According to r2SCAN+U, Ca3 Mn2 O7 in Cmc21 has a spontaneous polarization Ps of 3.6 μC/cm², an upper-bound estimate of the polarization reversal barrier Eb of 4.1 meV atom⁻¹, an upper bound on the polar well depth of 4.1 meV atom⁻¹, an upper limit of the intrinsic coercive field of 26.1 MV/cm and an energy difference ΔE (non-polar reference minus polar structure) of 4.1 meV atom⁻¹.
According to r²SCAN, Be1 F4 H4 Li1 N1 in Pna21 has a spontaneous polarization Ps of 2.8 μC/cm², an upper-bound estimate of the polarization reversal barrier Eb of 23.3 meV atom⁻¹, an upper bound on the polar well depth of 23.3 meV atom⁻¹, an upper limit of the intrinsic coercive field of 370 MV/cm and an energy difference ΔE (non-polar reference minus polar structure) of 23.3 meV atom⁻¹.